stishovite (SiO2) in P42/mnm
functional: LDA
remark: doubtful: it includes the strain energy of another functional's geometry
energy relative to the P3121 structure: 3.20 meV/atom